First-principles data

According to r2SCAN, hexagonal Ta2S3 (P6_322) has a magnetic moment per atom of 0.00 μB/atom. At the r2SCAN+U level, cubic TiV2O4 (Fd-3m) shows a magnetic moment per atom of 0.00 μB/atom. At the r2SCAN level, orthorhombic YCo2GaC (Cmcm) shows a magnetic moment per atom of 0.00 μB/atom. According to r2SCAN, Sr5Zn3 (I4/mcm) has a magnetic moment per atom of 0.04 μB/atom. At the r2SCAN+rVV10 level, MgO (I4/m) shows a magnetic moment per atom of 0.00 μB/atom. According to r2SCAN, Lu4Y8Fe4GaPb (Immm) has a magnetic moment per atom of 0.00 μB/atom. At the r2SCAN level, Rb3NaIr2O9 (P63/mmc) shows a magnetic moment per atom of 0.00 μB/atom. At the r2SCAN level, hexagonal Ti5Ga3O (P6_3/mcm) (remark: the magnetic order is undecided) shows a magnetic moment per atom of 0.00 μB/atom.